Simulation summary

RhNb [P4/mmm], +1.6% (100) biaxial strain, out-of-plane dimension fixed by BEEF-vdW -> wavenumber of the lowest-lying optical phonon at the Brillouin zone centre (negative if imaginary) 137.3 1/cm
Zn₅S₂Te₃ [I4̄m2] by MACE-MPA-0 (machine-learned potential) -> heat of formation -0.57 eV atom⁻¹
Pt₄Pd₃Fe [C2/m] by r2SCAN -> Fe-site μ_spin magnitude (incl. SOC) 3.48 Bohr magnetons, Pd-site μ_spin magnitude (incl. SOC) 0.34 Bohr magnetons, Pt-site μ_spin magnitude (incl. SOC) 0.32 Bohr magnetons, total spin mag. moment incl. SO coupling 5.64 μB per formula unit
BaGeTeO6 [P-6c2], at 300 K by r2SCAN -> median mean free path Λ of thermal energy carriers 36 nm, median velocity of the phonons responsible for heat conduction 2.7 km/s, median τ of heat-carrying phonons 16 ps
NaAgTlGaPo4 [I-4] by HSE06+D3 -> net spin moment 0.00 μB/atom
BaLiRbF₄ [Cmcm] by r2SCAN -> theoretical smallest valence-to-conduction band separation at the same k-point 7.54 eV
Ga₄AgIrSc₂ [Amm2] by r2SCAN -> average QTAIM charge of Sc 1.58 e, average QTAIM charge of Ir -1.71 e, average QTAIM charge of Ag -0.99 e, average QTAIM charge of Ga -0.12 e
Cu2ZnSiSe2S2 [Fmm2], electrons by r²SCAN+SOC -> Seebeck coefficient α for a doping density of 1e+18/cm³ at 900 K -463 uV/K, Seebeck coefficient α for a doping density of 1e+19/cm³ at 900 K -276 uV/K, Seebeck coefficient α for a doping density of 1e+20/cm³ at 900 K -153 uV/K
HoTl (100)/Cu₂CdSiTe₄ (001) by r²SCAN+rVV10 -> minimum atom–atom distance between film and substrate 2.75 Å, interfacial dipole -1.12 eV
alpha-cristobalite SiO₂ [P4₁2₁2] by PBEsol -> static relative permittivity 4.1 [observed: static permittivity = 3.81 (cristobalite, ceramic, microwave frequency)]
BaGe2Br6 [C2/m] by r²SCAN+rVV10 -> principal component of the electric field gradient at the barium site -1.00 ×10²¹ V/m², Ba quadrupolar asymmetry parameter η_Q 0.68, Ba NQCC (absolute value) 5.68 MHz, frequency of the uppermost Ba NQR line 3.05 MHz, principal component of the electric field gradient at the germanium site -6.25 ×10²¹ V/m², Ge quadrupolar asymmetry parameter η_Q 0.10
AlIn₄Ti₅ [P4/mmm] by r2SCAN (remark: metallic, and in good metals electrons carry most of the heat) -> K/G 1.64, speed of sound (longitudinal) 5.30 km/s, shear sound velocity 3.07 km/s, average elastic wave velocity v_m 3.41 km/s, characteristic Debye temperature Θ 384 K, κ_ph,min 0.91 W/m-K
HgIn (011̄2)/Rb₂S (111), fit 2 by r²SCAN+rVV10 with HSE06 band edges (remark: this method failed a lab check: a barrier's change between two metals on one substrate) -> n-SBH 1.07 eV, p-SBH 1.89 eV
CsLiCdP2O7 [Pmc21], (110) surface, ending in 2 Cs over O by r2SCAN -> out-of-plane displacement of outer cesium atoms (positive away from the slab centre) -0.23 Å
ZnCa₂Si [P2₁/m] by r2SCAN -> rigidity modulus 33 GPa, E 80 GPa
GdTlSe₄ [P4/nbm] by r²SCAN+rVV10 shifted to the HSE06 gap -> static index of refraction (electronic only) 2.90, ε_inf 8.43, refractive index at a wavelength of 589 nm 3.34, optical birefringence (λ → ∞) 0.369, optical birefringence at 589 nm 0.466, direct optical absorption onset E_onset at 1 μm⁻¹ 2.21 eV
AlIn₅La [P4/mmm] by r2SCAN -> indium 5p occupation number per atom 1.8, E_F-referenced center of mass of the occupied In 5p partial DOS -3.03 eV, aluminum 3p occupation number per atom 2.1, E_F-referenced center of mass of the occupied Al 3p partial DOS -4.15 eV
ScMo2AlIn3 [Cm] by PET-OMat-S (machine-learned potential) -> aggregate shear-wave velocity V_S 2.829 km/s, Debye temperature (elastic) 348.3 K
Cs2AcPu3O12 [C2/m] by r2SCAN -> Pu–O nearest-neighbor distance 1.79 Å, Ac–O nearest-neighbor distance 2.65 Å, Cs–O nearest-neighbor distance 2.93 Å
Zn₂VO₇P [Cm], holes by HSE06+SOC -> Seebeck coefficient α for a doping density of 1e+18/cm³ at 300 K 585 uV/K, Seebeck coefficient α for a doping density of 1e+19/cm³ at 300 K 388 uV/K, Seebeck coefficient α for a doping density of 1e+20/cm³ at 300 K 196 uV/K, Seebeck coefficient α for a doping density of 1e+21/cm³ at 300 K 55 uV/K
Ga₁₁O₁₅N [P1] by r2SCAN -> atomic volume 10.3 Å³ per atom
Co₂CaSi₂N [I4/mmm] by r2SCAN -> Si–N nearest-neighbor distance 1.73 Å, Co–Si nearest-neighbor distance 2.22 Å, Ca–N nearest-neighbor distance 2.62 Å
CaSrPI [R3m] by r²SCAN+rVV10 -> heat of formation -1.66 eV atom⁻¹
CuInS2 [C2/m] by r2SCAN -> theoretical density 4.421 g/cm3, mean NN distance 2.246 Å, average distance from S to the nearest atom 2.117 Å [observed: CuInS2 (chalcopyrite, I-42d): density = 4.71 g/cm³]
Pd₄Ca₃P₄ [Immm] by r2SCAN -> ρλ along the worst axis 23.1 ×10⁻¹⁶ Ω m²
MgAg2ZnIn [P3m1] by r2SCAN -> imaginary dielectric function ε_2 (interband only) at 3 eV 13, imaginary dielectric function ε_2 (interband only) at 5 eV 2.7
InHf₂N [R3̄m] by HSE12s -> density of states N(E) averaged over approximately E_F ± 0.2 eV 0.335 states/eV per atom, ⟨v_F⟩ 5.364 10⁵ m/s
Cs2KScBi2 [Ibam] by r²SCAN+rVV10 -> principal component of the electric field gradient at the bismuth site 13.4 ×10²¹ V/m², Bi quadrupolar asymmetry parameter η_Q 0.33, Bi NQCC (absolute value) 137 MHz, frequency of the uppermost Bi NQR line 22.6 MHz
GeSeS [Pmm2] by r²SCAN+rVV10 -> strain ε of the layer when freed from the bulk 0.0 %, interlayer d-spacing of the bulk 5.72 Å, shortest interatomic distance between layers 3.77 Å
Nb₅TaHf₂ [I4/mmm] by r2SCAN -> principal component of the electric field gradient at the hafnium site -2.49 ×10²¹ V/m², Hf quadrupolar asymmetry parameter η_Q 0.00, Hf NQCC (absolute value) 203 MHz, frequency of the uppermost Hf NQR line 43.4 MHz, principal component of the electric field gradient at the tantalum site 7.87 ×10²¹ V/m², Ta quadrupolar asymmetry parameter η_Q 0.00
CaLaCuAl7 [P4mm], (100) surface, ending in LaCuAl3 over CaAl4 by r2SCAN -> vacuum work function 3.92 eV
ZnSrBa [P4/nmm] by rev-vdW-DF2 -> theoretical density 4.17 g/cm3, energy above the lowest-energy combination of other phases 0 meV/atom, Fermi-level density of states 0.94 per eV per atom